DFT results

r²SCAN gives BaTiTe3 (barium titanium telluride) (P6_3/mmc) a cell volume V of 326.0 Å³, a number of atoms in the cell of 10 and a volume per atom of 32.60 Å³.
PET-OMat-S (machine-learned potential) predicts that K5CuAs2 (potassium copper arsenide) (R-3m) has a conventional cell volume (hexagonal axes, 24 atoms) of 766.6 Å³ and a volume per atom of 31.94 Å³.
r²SCAN predicts that HgZnGa3As3Se2 (Cm) has a unit cell volume of 478.0 Å³, a number of formula units Z of 2 and a volume per atom of 23.90 Å³.
PBEsol predicts that Sc2InTe2S2 (C2/m) has a cell volume V of 362.6 Å³ and a number of formula units Z of 2.
r²SCAN predicts that B2S3 (R-3c) has a volume of the unit cell (hexagonal axes) of 569.7 Å³, a number of atoms in the cell of 30 and a volume per atom of 18.99 Å³.
PBE predicts that B2 AuZn (Pm-3m) has a volume of the conventional unit cell (Z = 1) of 32.20 Å³ and a volume per atom of 16.10 Å³.
r²SCAN predicts that kalsilite (KAlSiO4) (P6_3) has a conventional cell volume of 201.5 Å³ and a number of formula units Z of 2.
PET-OMAD-S (machine-learned potential) gives PbSiGe2 (R3m) a unit cell volume (hexagonal axes, 12 atoms) of 313.0 Å³ and a volume per atom of 26.08 Å³.
HSE06 predicts that Sr3CaSe4 (strontium calcium selenide) (Cmmm) has a volume of the unit cell of 474.8 Å³ and a number of formula units Z of 2.
MS2 gives InAlPAs (P3m1) a unit cell volume (4 atoms) of 96.31 Å³ and a volume per atom of 24.08 Å³.
PBEsol predicts that Ba2SbO4 (I4/mmm) has a unit cell volume (Z = 2) of 237.3 Å³.
PBEsol gives TiC (P63mc) a unit cell volume of 92.20 Å³ and a number of atoms in the cell of 8.